Calculated properties

Cu$_{9}$Mn$_{3}$Ce$_{2}$As$_{7}$ in P$\bar{6}$ by r2SCAN → formation energy relative to the convex hull 26 meV/atom, crystal binding energy relative to isolated atoms 3.93 eV per atom, density of states at the Fermi level 0.06 per eV per atom, bare Sommerfeld coefficient 2.9 mJ/(mol K²), theoretical density 7.55 g/cc
ZnMnTa in R$\bar{3}$m by r2SCAN → formation energy relative to the convex hull 33 meV/atom, crystal binding energy relative to isolated atoms 4.32 eV per atom, density of states at the Fermi level 0.60 per eV per atom, bare Sommerfeld coefficient 4.23 mJ/(mol K²), theoretical density 11.52 g/cc, formation enthalpy with spin-orbit coupling -0.106 eV per atom
In$_{12}$AuLa$_{4}$ in Im$\bar{3}$m by r2SCAN → formation energy relative to the convex hull 11 meV/atom, crystal binding energy relative to isolated atoms 3.41 eV per atom, density of states at the Fermi level 0.43 per eV per atom, bare Sommerfeld coefficient 17.5 mJ/(mol K²), theoretical density 7.90 g/cc, formation enthalpy with spin-orbit coupling -0.599 eV per atom
Pd$_{6}$La$_{2}$B in R$\bar{3}$m by r2SCAN → formation energy relative to the convex hull 10 meV/atom, crystal binding energy relative to isolated atoms 5.06 eV per atom, density of states at the Fermi level 0.26 per eV per atom, bare Sommerfeld coefficient 5.40 mJ/(mol K²), theoretical density 9.79 g/cc
Fe$_{3}$Mn$_{7}$ in P2$_{1}$ by r2SCAN → formation energy relative to the convex hull 94 meV/atom, crystal binding energy relative to isolated atoms 3.57 eV per atom, density of states at the Fermi level 0.71 per eV per atom, bare Sommerfeld coefficient 16.8 mJ/(mol K²), theoretical density 6.80 g/cc
Al$_{2}$RhSr in Cmcm by r2SCAN → formation energy relative to the convex hull 31 meV/atom, crystal binding energy relative to isolated atoms 4.29 eV per atom, density of states at the Fermi level 0.49 per eV per atom, bare Sommerfeld coefficient 4.60 mJ/(mol K²), theoretical density 4.60 g/cc
RuMn$_{3}$Zr$_{2}$ in Cmcm by r2SCAN → formation energy relative to the convex hull 43 meV/atom, crystal binding energy relative to isolated atoms 4.84 eV per atom, density of states at the Fermi level 0.92 per eV per atom, bare Sommerfeld coefficient 13.02 mJ/(mol K²), theoretical density 7.63 g/cc
CuNi$_{4}$Mg$_{5}$ in P4/mmm by r2SCAN → formation energy relative to the convex hull 60 meV/atom, crystal binding energy relative to isolated atoms 3.19 eV per atom, density of states at the Fermi level 0.36 per eV per atom, bare Sommerfeld coefficient 8.6 mJ/(mol K²), theoretical density 4.98 g/cc
Ga$_{4}$IrY in Cmcm by r2SCAN → formation energy relative to the convex hull 63 meV/atom, crystal binding energy relative to isolated atoms 4.42 eV per atom, density of states at the Fermi level 0.27 per eV per atom, bare Sommerfeld coefficient 3.84 mJ/(mol K²), theoretical density 8.64 g/cc, formation enthalpy with spin-orbit coupling -0.643 eV per atom
Mg2GaGe in P21/m by r2SCAN → formation energy relative to the convex hull 80 meV/atom, crystal binding energy relative to isolated atoms 2.72 eV per atom, density of states at the Fermi level 0.19 per eV per atom, bare Sommerfeld coefficient 1.76 mJ/(mol K²), theoretical density 4.02 g/cc
NiPtAg2 in P4mm by r2SCAN → formation energy relative to the convex hull 103 meV/atom, crystal binding energy relative to isolated atoms 3.98 eV per atom, density of states at the Fermi level 0.65 per eV per atom, bare Sommerfeld coefficient 6.16 mJ/(mol K²), theoretical density 12.91 g/cc, formation enthalpy with spin-orbit coupling 0.043 eV per atom
NiLaSi$_{2}$ in Cmcm by r2SCAN → formation energy relative to the convex hull 0.0 meV/atom, crystal binding energy relative to isolated atoms 5.31 eV per atom, density of states at the Fermi level 0.41 per eV per atom, bare Sommerfeld coefficient 3.88 mJ/(mol K²), theoretical density 5.85 g/cc
Sc$_{3}$SbN$_{2}$ in P6$_{3}$/mmc by r2SCAN → formation energy relative to the convex hull 156 meV/atom, crystal binding energy relative to isolated atoms 5.70 eV per atom, density of states at the Fermi level 0.40 per eV per atom, bare Sommerfeld coefficient 5.64 mJ/(mol K²), theoretical density 5.28 g/cc, formation enthalpy with spin-orbit coupling -1.670 eV per atom
Ga$_{2}$Co$_{3}$V$_{2}$ in R$\bar{3}$m by r2SCAN → formation energy relative to the convex hull 128 meV/atom, crystal binding energy relative to isolated atoms 4.36 eV per atom, density of states at the Fermi level 0.37 per eV per atom, bare Sommerfeld coefficient 6.09 mJ/(mol K²), theoretical density 7.76 g/cc
Al$_{3}$AgSc$_{6}$ in P2$_{1}$/m by r2SCAN → formation energy relative to the convex hull 41 meV/atom, crystal binding energy relative to isolated atoms 4.12 eV per atom, density of states at the Fermi level 0.63 per eV per atom, bare Sommerfeld coefficient 15.0 mJ/(mol K²), theoretical density 3.70 g/cc
Fe$_{6}$V$_{7}$B$_{8}$ in P6/m by r2SCAN → formation energy relative to the convex hull 101 meV/atom, crystal binding energy relative to isolated atoms 5.79 eV per atom, density of states at the Fermi level 0.42 per eV per atom, bare Sommerfeld coefficient 20.8 mJ/(mol K²), theoretical density 6.65 g/cc